pyroxene CaZnGe2O6, V_Ca by HSE06 (remark: further charges may be stable) → transition level (+2/0) above Ev 0.60 eV, transition level (+2/0) below Ec 3.90 eV, acceptor level (0/-1) above Ev 0.81 eV, acceptor level (0/-1) below Ec 3.69 eV, double acceptor level (-1/-2) above Ev 1.12 eV, double acceptor level (-1/-2) below Ec 3.38 eV
AlP3, (10-11) film, about 10 Å thick, with Ge for the outermost Al by BEEF-vdW → mean density of states in a window of roughly ±0.2 eV centred on EF 0.277 states/eV per atom